Computed values

Task: estimate the r2SCAN result for PtRh₃CsGe₃ in Cmme.
Answer: magnetic moment 0.0 μB/atom

Q: What does r2SCAN+U give for VGaO₃ in R3c?
A: The magnetic moment is 0.4 μB/atom.

Q: What does PBEsol give for Ni₂Pt₃Co₂ in I4mm (-1.2% uniaxial strain parallel to [110])?
A: The magnetic moment is 0.8 μB/atom.

Q: What does r2SCAN give for V₃InAg₂Ca₂O₁₂ in Cc?
A: The magnetic moment is 0.0 μB/atom.

Task: estimate the r2SCAN0 result for GdB6 in Pm-3m (remark: in its own antiferromagnetic order).
Answer: magnetic moment 0.0 μB/atom

Task: estimate the r2SCAN result for Ag₄BaO₃ in R3̄m (remark: the magnetic order is undecided).
Answer: magnetic moment 0.0 μB/atom

Q: What does HSE06 give for Fe₄MgBaO₈ in P3̄1m?
A: The magnetic moment is 0.0 μB/atom.

Task: estimate the r2SCAN+rVV10 result for ZnGe₂P₂ in P4̄.
Answer: magnetic moment 0.0 μB/atom

Q: What does r2SCAN give for Tc₂LaBa₃O₉ in P6₃/mmc?
A: The magnetic moment is 0.0 μB/atom.

Task: estimate the r2SCAN+U result for ScCoAg₂F₇ in Imma.
Answer: magnetic moment 0.0 μB/atom

Task: estimate the r2SCAN+U result for SrPuBr6 in R-3.
Answer: magnetic moment 0.5 μB/atom

Q: What does r2SCAN+D4 give for Bi(N₃)₃ (bismuth triazide) in P1̄?
A: The magnetic moment is 0.0 μB/atom.

Q: What does r2SCAN+U+rVV10 give for CrAg₂KCl₆ in R3?
A: The magnetic moment is 0.3 μB/atom.

Q: What does HSE06 give for Ti₃HgO₇ in Cc?
A: The magnetic moment is 0.0 μB/atom.

Task: estimate the vdW-DF2 result for MnSn₂ (manganese distannide) in I4/mcm (remark: in its own antiferromagnetic order).
Answer: magnetic moment 0.0 μB/atom

Q: What does r2SCAN+U+rVV10 give for AcMnKCl₆ in P3̄1c?
A: The magnetic moment is 0.0 μB/atom.

Task: estimate the r2SCAN result for Al₂PdTi₃ in Cmmm.
Answer: magnetic moment 0.0 μB/atom

Task: estimate the r2SCAN result for Pb3Gd2Zr3O12 in Im-3m (remark: the magnetic order is undecided).
Answer: magnetic moment 0.0 μB/atom

Q: What does r2SCAN+U give for Cr₂Ti₃SnP₆O₂₄ in P1?
A: The magnetic moment is 0.0 μB/atom.

Q: What does r2SCAN give for HfSi₂N₄ in P2₁/c?
A: The magnetic moment is 0.0 μB/atom.

Task: estimate the r2SCAN+rVV10 result for SnLa₂Se in R3̄m.
Answer: magnetic moment 0.0 μB/atom

Q: What does r2SCAN+rVV10 give for In₂Cu₂NiCo₃ in Fmmm (remark: doubtful: it relaxed to a cell whose proportions differ from the given one's by over 8%)?
A: The magnetic moment is 0.6 μB/atom.

Task: estimate the HSE06 result for a (0 0 1) slab of GaMnGe in I4/mmm (thickness t = 23.0 Å).
Answer: magnetic moment 1.1 μB/atom

Task: estimate the r2SCAN result for Eu2SnO4 in Pbam.
Answer: magnetic moment 2.0 μB/atom